Simulation summary

With optB88-vdW, we obtain for rock-salt lead telluride (No. 225) a volume of the conventional unit cell of 290.7 Å³ and a number of formula units Z of 4.